[a thermal average over PBEsol's bands (fitted to HSE06's, with spin-orbit coupling)] BeTe in F4̄3m, no. 216, carriers: holes: conductivity effective mass of holes from the HSE06 band structure = 0.370 m₀